{"formula": "CaI2/phosphorene heterobilayer", "xc": "HSE06 with r²SCAN's spin-orbit shift", "calculated band gap Eg of phosphorene [eV]": 1.55, "calculated band gap Eg of CaI2 [eV]": 4.65}
{"formula": "CdInGaO4", "sg": "Cmcm", "xc": "r2SCAN", "crystal density [g cm⁻³]": 6.68, "energy above the lowest-energy combination of other phases [meV/atom]": 49, "atomization energy per atom [eV/atom]": 4.25}
{"formula": "ordered Hg0.4Cd0.6S0.8Te0.2", "sg": "R3m, No. 160", "case": "+1.5% biaxial strain in the (10-10) plane", "xc": "PBEsol", "atomic volume [A^3/atom]": 27}
{"formula": "NiFeCrO4", "sg": "P21", "xc": "r²SCAN+U", "electron occupation of the 3d subshell per nickel atom": 8.1, "barycentre of the filled part of the Ni 3d band referenced to the valence band edge Ev [eV]": -3.54, "electron occupation of the 3d subshell per iron atom": 5.6, "barycentre of the filled part of the Fe 3d band referenced to the valence band edge Ev [eV]": -6.20, "electron occupation of the 3d subshell per chromium atom": 4.1, "barycentre of the filled part of the Cr 3d band referenced to the valence band edge Ev [eV]": -2.22}